{"formula": "AuCuI4", "sg": "C2/c, No. 15", "xc": "r2SCAN+rVV10", "density [g/cm^3]": 6.36, "cohesive energy E_c [eV atom⁻¹]": 2.39}
{"formula": "B2PSb", "sg": "R3m, No. 160", "case": "+3% uniaxial strain along [0001]", "xc": "r2SCAN+D4", "atomic volume [Å³ per atom]": 15.0}